First-principles data

| formula | symmetry | method | result |
|---|---|---|---|
| AlGaS4Tl2 | I-42m | HSE06 | cell volume 408.8 Å³; number of formula units Z 2 |
| AsNbPTa | Imm2 | PET-OMat-S (machine-learned potential) | cell volume 134.9 Å³; number of formula units Z 2 |
| Mg2Zn3Te5 | I-4m2 | MACE-MPA-0 (machine-learned potential) | cell volume 634.7 Å³; number of atoms in the cell 20 |
| Hg2Mg2S3Se | Pm | mBEEF | cell volume 201.2 Å³; number of formula units Z 1 |
| AsSTh | P4/nmm | PBEsol | cell volume 130.0 Å³; number of formula units Z 2 |
| CoNiGeSi | Pmm2 | PBE | cell volume 49.02 Å³; number of formula units Z 1 |
| CdNa2S2Se2Si | Fmm2 | LDA | cell volume 794.2 Å³; number of formula units Z 4; volume per atom 24.82 Å³ |
| cubic potassium bismuthide | - | PBEsol | cell volume (Z = 4) 624.6 Å³ |
| Al4Ti5 | P63/mcm | HSE06 | cell volume (18 atoms) 288.6 Å³ |
| CoFe2NNi | P4/mmm | r²SCAN | cell volume 52.85 Å³; number of formula units Z 1 |
| B4NbZr | P6/mmm | PBEsol | cell volume (Z = 1) 57.33 Å³; volume per atom 9.554 Å³ |
| Gd3O12Sc4Y | Pm | HSE06 | cell volume 248.4 Å³; number of formula units Z 1; volume per atom 12.42 Å³ |
| BaCa2SrZn | P4/mmm | r2SCAN+SOC | cell volume 225.0 Å³; number of atoms in the cell 5 |
| Cu2LiNbS4 | I-4 | r²SCAN | cell volume 311.0 Å³; number of atoms in the cell 16 |
| CeMoO3 | R3c | r2SCAN+U | cell volume (hexagonal axes) 403.2 Å³; number of atoms in the cell 30 |
| AlCu2Eu | R-3m | HSE06 | cell volume (hexagonal axes, Z = 3) 253.7 Å³ |
| CuNb2Sn | P4/mmm | optPBE-vdW | cell volume (4 atoms) 70.17 Å³ |
| BaCsO4Pa | I4mm | r²SCAN | cell volume (14 atoms) 278.0 Å³ |
| SbTiO3 | P4mm | PBEsol | cell volume (Z = 1) 64.04 Å³ |
| wurtzite AlP | P63mc | PBEsol | cell volume 82.10 Å³; number of atoms in the cell 4 |
| NiAs-type AuSn | - | HSE06 | cell volume 92.00 Å³; number of formula units Z 2 |
| NiPt | Amm2 | PET-OMat-S (machine-learned potential) | cell volume 161.5 Å³; number of formula units Z 6 |
| C15 ZrMo2 | Fd-3m | vdW-DF-cx | cell volume (Z = 8) 428.7 Å³ |
| AgNaO6Ta2 | Amm2 | SevenNet-0 (machine-learned potential) | cell volume 253.9 Å³; number of formula units Z 2 |